Calculated properties

We ran r²SCAN on CdNdTl (P6_3/mmc) and found that its imaginary part of the dielectric constant due to interband transitions at 0.5 eV is 65, its imaginary part of the dielectric constant due to interband transitions at 0.75 eV is 28, its imaginary part of the dielectric constant due to interband transitions at 1 eV is 27, its imaginary part of the dielectric constant due to interband transitions at 1.25 eV is 26, its imaginary part of the dielectric constant due to interband transitions at 1.5 eV is 24 and its imaginary part of the dielectric constant due to interband transitions at 2 eV is 19.
We ran r²SCAN on La2TiIr3Si4 (P-4m2) and found that its imaginary part of the dielectric constant due to interband transitions at 0.5 eV is 62, its imaginary part of the dielectric constant due to interband transitions at 0.75 eV is 39, its imaginary part of the dielectric constant due to interband transitions at 1 eV is 25, its imaginary part of the dielectric constant due to interband transitions at 1.25 eV is 20, its imaginary part of the dielectric constant due to interband transitions at 1.5 eV is 25 and its imaginary part of the dielectric constant due to interband transitions at 2 eV is 15.
We ran r²SCAN on Ag2AuMg (I-4m2) and found that its imaginary part of the dielectric constant due to interband transitions at 0.5 eV is 35, its imaginary part of the dielectric constant due to interband transitions at 0.75 eV is 26, its imaginary part of the dielectric constant due to interband transitions at 1 eV is 22, its imaginary part of the dielectric constant due to interband transitions at 1.25 eV is 10, its imaginary part of the dielectric constant due to interband transitions at 1.5 eV is 5.1 and its imaginary part of the dielectric constant due to interband transitions at 2 eV is 2.2.
We ran r²SCAN on CoNi4Pd3 (I4/mmm) and found that its imaginary part of the dielectric constant due to interband transitions at 0.5 eV is 114, its imaginary part of the dielectric constant due to interband transitions at 0.75 eV is 47, its imaginary part of the dielectric constant due to interband transitions at 1 eV is 41, its imaginary part of the dielectric constant due to interband transitions at 1.25 eV is 38, its imaginary part of the dielectric constant due to interband transitions at 1.5 eV is 34 and its imaginary part of the dielectric constant due to interband transitions at 2 eV is 18.